| formula | symmetry | case | functional | (0/−) CTL above the VBM [eV] | (0/−) CTL below the CBM [eV] |
|---|---|---|---|---|---|
| gallium aluminum arsenide GaAl3As4 | P-43m, no. 215 | Mg_{Ga} defect | HSE06 hybrid DFT | 0.07 | 1.82 |